Simulation summary

We ran r²SCAN on Mg2GaPN4 (space group Pc) and found that its volume of the unit cell is 176.0 Å³, its number of formula units Z is 2 and its volume per atom is 11.00 Å³.

We ran PBEsol on AgIrMoW (space group Pmm2, no. 25) and found that its conventional cell volume is 60.32 Å³ and its number of formula units Z is 1.

When AuCu4In (space group F-43m, no. 216) is calculated with r²SCAN, the unit-cell volume is 336.2 Å³ and the number of formula units Z is 4.

We ran r²SCAN+U on calcium copper arsenate hydroxide (CaCu(AsO4)(OH)) (space group P212121, no. 19) and found that its unit cell volume is 397.1 Å³ and its number of formula units Z is 4.

We ran r²SCAN on Ga3MnNi4 (space group P4/mmm, no. 123) and found that its cell volume is 95.92 Å³, its number of formula units Z is 1 and its volume per atom is 11.99 Å³.

We ran r²SCAN on NbNi2 (space group Cmcm, no. 63) and found that its conventional cell volume (12 atoms) is 155.7 Å³.

We ran r²SCAN on F5SrTi (space group C2/c, no. 15) and found that its unit-cell volume is 462.5 Å³ and its number of formula units Z is 4.

When VCo5Al2 (space group R-3m) is calculated with MACE-MPA-0 (machine-learned potential), the conventional cell volume (hexagonal axes, Z = 3) is 279.0 Å³.

We ran r²SCAN+rVV10 on H12N3OPSi6 (space group R3m, no. 160) and found that its unit cell volume (hexagonal axes, 69 atoms) is 851.7 Å³ and its volume per atom is 12.34 Å³.

When Ni3MnO4 (space group Pm-3m) is calculated with r²SCAN+U, the conventional cell volume (8 atoms) is 76.88 Å³.

When O3S3Si2Sn (space group P1, no. 1) is calculated with MACE-MPA-0 (machine-learned potential), the unit cell volume (Z = 1) is 172.8 Å³ and the volume per atom is 19.20 Å³.

When AgLaO2 (space group R-3m, no. 166) is calculated with MACE-MPA-0 (machine-learned potential), the cell volume (hexagonal axes, 12 atoms) is 240.5 Å³.